NaCu<sub>3</sub>F<sub>6</sub> [Cmmm] by r2SCAN meta-GGA → E_above_hull 53 meV per atom, cohesion energy 3.73 eV atom⁻¹, density of states at the Fermi energy 0.44 per eV per atom, γ<sub>bare</sub> 10.4 mJ/(mol K²), crystallographic density D<sub>x</sub> 4.44 g cm⁻³
AgGa4Bi [C2/m] by r2SCAN meta-GGA → E_above_hull 116 meV per atom, cohesion energy 2.65 eV atom⁻¹, density of states at the Fermi energy 0.29 per eV per atom, γ<sub>bare</sub> 4.14 mJ/(mol K²), crystallographic density D<sub>x</sub> 7.81 g cm⁻³, formation enthalpy with spin-orbit coupling 0.114 eV atom⁻¹
Sc<sub>2</sub>NiPt<sub>9</sub> [P4/mmm] by r2SCAN meta-GGA → E_above_hull 19 meV per atom, cohesion energy 6.08 eV atom⁻¹, density of states at the Fermi energy 0.85 per eV per atom, γ<sub>bare</sub> 24.0 mJ/(mol K²), crystallographic density D<sub>x</sub> 17.21 g cm⁻³, formation enthalpy with spin-orbit coupling -0.734 eV atom⁻¹
Y<sub>7</sub>Al<sub>2</sub>Te<sub>2</sub> [Imm2] by r2SCAN meta-GGA → E_above_hull 22 meV per atom, cohesion energy 4.45 eV atom⁻¹, density of states at the Fermi energy 0.46 per eV per atom, γ<sub>bare</sub> 11.9 mJ/(mol K²), crystallographic density D<sub>x</sub> 4.90 g cm⁻³, formation enthalpy with spin-orbit coupling -0.761 eV atom⁻¹